| crystal | theory | unrelaxed interfacial cleavage energy [J/m2] | height of the monolayer above the substrate surface [Å] | contact work function [eV] | ΔE_vac on adding the sheet [eV] |
|---|---|---|---|---|---|
| MoS2 monolayer/Ru(10-11) | r2SCAN+rVV10 | 1.87 | 1.99 | 5.06 | -0.0403 |